Computed values

| Crystal | Symmetry | Theory | Heat of formation [eV per atom] |
|---|---|---|---|
| monoclinic Hf4CuSi4 | #12 | r²SCAN | -0.79 |